Simulation summary

DFT (r2SCAN) predicts that RbKGa2H8 in R-3 has an average Bader charge of Rb of 0.85 e, an average Bader charge of K of 0.87 e, an average Bader charge of Ga of 1.03 e and an average Bader charge of H of -0.47 e. r²SCAN+rVV10 predicts that C7H5Cl2N3 in P-1, no. 2 has an average Bader charge of C of 0.46 e, an average Bader charge of N of -1.29 e and an average Bader charge of Cl of -0.20 e. r²SCAN+rVV10 predicts that HgTlSbTe3 in Cmc2_1, no. 36 has an average Bader charge of Tl of 0.50 e, an average Bader charge of Hg of 0.08 e, an average Bader charge of Sb of 0.65 e and an average Bader charge of Te of -0.41 e. DFT (r2SCAN) gives Au2Sr3 in P4/mbm, no. 127 an average Bader charge of Sr of 1.10 e and an average Bader charge of Au of -1.65 e. DFT (r2SCAN) gives Mn3Te4 in C2/m an average Bader charge of Mn of 0.98 e and an average Bader charge of Te of -0.73 e. DFT (r2SCAN) predicts that CuMn4InSe8 in F-43m has an average Bader charge of Cu of 0.50 e, an average Bader charge of Mn of 1.20 e, an average Bader charge of In of 1.14 e and an average Bader charge of Se of -0.81 e. DFT (r2SCAN) gives In5TlS7 in P2_1/m, no. 11 an average Bader charge of Tl of 0.66 e, an average Bader charge of In of 1.26 e and an average Bader charge of S of -0.99 e. DFT (r2SCAN) predicts that Y6PtAu5 in Immm has an average Bader charge of Y of 1.74 e, an average Bader charge of Pt of -2.05 e and an average Bader charge of Au of -1.67 e. DFT (r2SCAN) gives Ti8Mo2Os in C2/m an average Bader charge of Ti of 0.82 e, an average Bader charge of Mo of -1.70 e and an average Bader charge of Os of -3.19 e. DFT (r2SCAN) predicts that β-cupric pyrophosphate has an average Bader charge of Cu of 1.32 e, an average Bader charge of P of 3.90 e and an average Bader charge of O of -1.49 e. DFT (r2SCAN) gives YbO3H3 in R-3, no. 148 an average Bader charge of Yb of 2.23 e, an average Bader charge of O of -1.35 e and an average Bader charge of H of 0.60 e. DFT (r2SCAN) gives ReEuN3 in C2/c, no. 15 an average Bader charge of Eu of 1.72 e, an average Bader charge of Re of 2.24 e and an average Bader charge of N of -1.32 e. r²SCAN+rVV10 gives ScTlGeSe3 in P2_1/m, no. 11 an average Bader charge of Tl of 0.60 e, an average Bader charge of Sc of 1.79 e, an average Bader charge of Ge of 0.59 e and an average Bader charge of Se of -0.99 e. DFT (r2SCAN) gives Ga3Co8Fe4Si in R-3m, no. 166 an average Bader charge of Fe of 0.38 e, an average Bader charge of Co of -0.29 e, an average Bader charge of Ga of 0.22 e and an average Bader charge of Si of 0.15 e. DFT (r2SCAN) gives Ti3ScSb2 in I4mm, no. 107 an average Bader charge of Sc of 1.43 e, an average Bader charge of Ti of 0.81 e and an average Bader charge of Sb of -1.92 e. r²SCAN+rVV10 gives C18H11N3O2 in P1, no. 1 an average Bader charge of C of 0.12 e, an average Bader charge of H of 0.09 e, an average Bader charge of O of -0.51 e and an average Bader charge of N of -0.72 e. DFT (r2SCAN) gives Zn2Co5Mn in I4/mmm, no. 139 an average Bader charge of Mn of 0.49 e, an average Bader charge of Co of -0.13 e and an average Bader charge of Zn of 0.07 e. r²SCAN+rVV10 gives SnIn2HgBr4 in C2/m, no. 12 an average Bader charge of Hg of -0.07 e, an average Bader charge of In of 0.74 e, an average Bader charge of Sn of 1.18 e and an average Bader charge of Br of -0.65 e. DFT (r2SCAN) gives SrNiIrSi2 in I-4m2 an average Bader charge of Sr of 1.37 e, an average Bader charge of Ni of -0.25 e, an average Bader charge of Ir of -1.91 e and an average Bader charge of Si of 0.39 e. DFT (r2SCAN) gives gadolinium fluoride sulfate in Pnma, no. 62 an average Bader charge of Gd of 2.36 e, an average Bader charge of S of 4.13 e, an average Bader charge of O of -1.43 e and an average Bader charge of F of -0.78 e. DFT (r2SCAN) gives Au6Sr2Si3 in P-62m, no. 189 an average Bader charge of Sr of 1.45 e, an average Bader charge of Au of -0.77 e and an average Bader charge of Si of 0.58 e. DFT (r2SCAN) predicts that holmium digallide in P6/mmm, no. 191 has an average Bader charge of Ho of 1.55 e and an average Bader charge of Ga of -0.78 e. DFT (r2SCAN) predicts that AlGaPd4Sc2 in P4/mmm, no. 123 has an average Bader charge of Sc of 1.64 e, an average Bader charge of Pd of -1.19 e, an average Bader charge of Ga of 0.17 e and an average Bader charge of Al of 1.30 e. DFT (r2SCAN) gives La3Y2Mg3 in Immm an average Bader charge of La of 0.58 e and an average Bader charge of Mg of -0.72 e. DFT (r2SCAN) predicts that Ag2Pt3 in R-3m, no. 166 has an average Bader charge of Pt of -0.15 e and an average Bader charge of Ag of 0.22 e. DFT (r2SCAN) predicts that MoRu3 in Pmmn has an average Bader charge of Mo of 0.81 e and an average Bader charge of Ru of -0.27 e. DFT (r2SCAN) predicts that Zr5MgN6 in C2/m, no. 12 has an average Bader charge of Mg of 1.73 e, an average Bader charge of Zr of 2.05 e and an average Bader charge of N of -1.99 e. DFT (r2SCAN) predicts that BePd6Sb2 in P-62m, no. 189 has an average Bader charge of Pd of -0.43 e, an average Bader charge of Be of 1.48 e and an average Bader charge of Sb of 0.54 e. r²SCAN+rVV10 predicts that PuRb2S3 in C2/m, no. 12 has an average Bader charge of Rb of 0.80 e, an average Bader charge of Pu of 1.98 e and an average Bader charge of S of -1.19 e. DFT (r2SCAN) gives Pd4NbGe in C2/c, no. 15 an average Bader charge of Nb of 1.38 e, an average Bader charge of Pd of -0.38 e and an average Bader charge of Ge of 0.16 e. DFT (r2SCAN) predicts that HfZr6Zn in Pm-3 has an average Bader charge of Hf of -0.56 e, an average Bader charge of Zr of 0.35 e and an average Bader charge of Zn of -1.55 e. r²SCAN+rVV10 gives BeCsAs in C2/m, no. 12 an average Bader charge of Cs of 0.73 e, an average Bader charge of Be of 1.56 e and an average Bader charge of As of -2.29 e.